Simulation summary

Ba$_4$SbS$_2$ (Cmcm, #63) by r²SCAN+rVV10 -> field gradient Vzz (Sb) -13.0 ×10²¹ V/m², field gradient's asymmetry (Sb) 0.55, quadrupole coupling size (Sb) 170 MHz, highest NQR line (Sb) 48.6 MHz, field gradient Vzz (S) 0.83 ×10²¹ V/m², field gradient's asymmetry (S) 0.62
SrNi$_2$Ir$_3$ (P6/mmm, #191) by r2SCAN -> field gradient Vzz (Sr) 2.03 ×10²¹ V/m², field gradient's asymmetry (Sr) 0.00, quadrupole coupling size (Sr) 14.9 MHz, highest NQR line (Sr) 2.49 MHz, field gradient Vzz (Ni) -0.94 ×10²¹ V/m², field gradient's asymmetry (Ni) 0.00
YSc (Pnma, #62) by r2SCAN -> field gradient Vzz (Y) -0.88 ×10²¹ V/m², field gradient's asymmetry (Y) 0.08, field gradient Vzz (Sc) -0.05 ×10²¹ V/m², field gradient's asymmetry (Sc) 0.65, quadrupole coupling size (Sc) 0.277 MHz, highest NQR line (Sc) 0.057 MHz
Ca$_4$RuGa (C2/c, #15) by r2SCAN -> field gradient Vzz (Ru) 4.95 ×10²¹ V/m², field gradient's asymmetry (Ru) 0.45, quadrupole coupling size (Ru) 55.1 MHz, highest NQR line (Ru) 15.9 MHz, field gradient Vzz (Ga) -4.32 ×10²¹ V/m², field gradient's asymmetry (Ga) 0.35